First-principles data

1. Zr2Pd9Cu (space group P4/mmm, no. 123): DFT-r2SCAN absolute value of the nuclear quadrupole coupling constant of copper 2.25 MHz, highest Cu NQR frequency 1.12 MHz